First-principles data

triclinic Cr$_{8}$O$_{21}$ [P-1, No. 2] / r2SCAN+U shifted to the HSE06 gap / refractive index in the long-wavelength limit 2.23 / clamped-ion dielectric permittivity ε(∞) 4.99 / index of refraction n for 589 nm light 2.40 / long-wavelength birefringence 0.084 / birefringence at 589 nm 0.096 / threshold energy for direct absorption of 1 per micrometer 2.69 eV
monoclinic C$_{6}$O$_{3}$N$_{6}$ [P2$_{1}$, No. 4] / r2SCAN+rVV10 shifted to the HSE06 gap / refractive index in the long-wavelength limit 1.84 / clamped-ion dielectric permittivity ε(∞) 3.40 / index of refraction n for 589 nm light 1.91 / long-wavelength birefringence 0.408 / birefringence at 589 nm 0.466 / V-number 18
Sr2O(OH)2 [P-3m1] / r2SCAN+rVV10 shifted to the HSE06 gap / refractive index in the long-wavelength limit 1.65 / clamped-ion dielectric permittivity ε(∞) 2.72 / index of refraction n for 589 nm light 1.67 / long-wavelength birefringence 0.013 / birefringence at 589 nm 0.018 / V-number 44
Ba2Np3S8 [C2/m] / r2SCAN+rVV10 shifted to the HSE06 gap / refractive index in the long-wavelength limit 2.31 / clamped-ion dielectric permittivity ε(∞) 5.32 / index of refraction n for 589 nm light 2.58 / long-wavelength birefringence 0.214 / birefringence at 589 nm 0.417 / threshold energy for direct absorption of 1 per micrometer 2.28 eV
AgGeNbO5 [C2/c] / r2SCAN shifted to the HSE06 gap / refractive index in the long-wavelength limit 2.07 / clamped-ion dielectric permittivity ε(∞) 4.30 / index of refraction n for 589 nm light 2.14 / long-wavelength birefringence 0.103 / birefringence at 589 nm 0.128 / V-number 21
monoclinic Ni$_{3}$Na$_{2}$F$_{8}$ [C2/m, No. 12] / r2SCAN+U shifted to the HSE06 gap / refractive index in the long-wavelength limit 1.45 / clamped-ion dielectric permittivity ε(∞) 2.10 / index of refraction n for 589 nm light 1.46 / long-wavelength birefringence 0.023 / birefringence at 589 nm 0.024 / V-number 73
monoclinic GeTe$_{2}$O$_{6}$ [C2/c, No. 15] / r2SCAN shifted to the HSE06 gap / refractive index in the long-wavelength limit 1.73 / clamped-ion dielectric permittivity ε(∞) 2.98 / index of refraction n for 589 nm light 1.76 / long-wavelength birefringence 0.151 / birefringence at 589 nm 0.165 / V-number 28
Sr2CoIrO6 [P-1] / r2SCAN+U shifted to the HSE06 gap / refractive index in the long-wavelength limit 2.81 / clamped-ion dielectric permittivity ε(∞) 7.92 / index of refraction n for 589 nm light 2.11 / long-wavelength birefringence 0.150 / birefringence at 589 nm 0.201 / threshold energy for direct absorption of 1 per micrometer 1.45 eV
monoclinic SnAg$_{3}$F$_{7}$ [Cm, No. 8] / r2SCAN shifted to the HSE06 gap / refractive index in the long-wavelength limit 1.66 / clamped-ion dielectric permittivity ε(∞) 2.75 / index of refraction n for 589 nm light 1.69 / long-wavelength birefringence 0.018 / birefringence at 589 nm 0.017 / V-number 30
Ta2RuPdSn2 [I-42d] / r2SCAN shifted to the HSE06 gap / refractive index in the long-wavelength limit 4.27 / clamped-ion dielectric permittivity ε(∞) 18.2 / index of refraction n for 589 nm light 6.42 / long-wavelength birefringence 0.011 / birefringence at 589 nm 0.213 / threshold energy for direct absorption of 1 per micrometer 1.79 eV
tetragonal zinc tin arsenide [P-4m2, No. 115] / r2SCAN+rVV10 shifted to the HSE06 gap / refractive index in the long-wavelength limit 3.61 / clamped-ion dielectric permittivity ε(∞) 13.0 / index of refraction n for 589 nm light 4.23 / long-wavelength birefringence 0.012 / birefringence at 589 nm 0.250 / threshold energy for direct absorption of 1 per micrometer 0.58 eV; vs experimental value: ZnSnAs2 (I-42d): electronic permittivity 13 (in the basal plane)
CaV2O4 [R3m] / r2SCAN+U shifted to the HSE06 gap / refractive index in the long-wavelength limit 2.08 / clamped-ion dielectric permittivity ε(∞) 4.31 / index of refraction n for 589 nm light 2.16 / long-wavelength birefringence 0.058 / birefringence at 589 nm 0.092 / threshold energy for direct absorption of 1 per micrometer 2.78 eV